Calculated properties

formula, space group, method, frequency of the lowest Γ-point optical mode (negative values denote imaginary frequencies) [cm⁻¹]
AuNCO, Cmcm, MACE-MPA-0+D3(BJ) (machine-learned potential), 43.88
O4SiTi, "Cmmm, No. 65", DFT (LDA), 118.7